Simulation summary

Formula	Space group	Functional	Result
Er4Sb3	I-43d, no. 220	r2SCAN+rVV10	mean Bader basin volume (Er) 18.1 Å³; mean Bader basin volume (Sb) 37.3 Å³
Hf3Rh2C2	I4/mmm, no. 139	r²SCAN	mean Bader basin volume (Hf) 11.8 Å³; mean Bader basin volume (Rh) 19.6 Å³; mean Bader basin volume (C) 12.2 Å³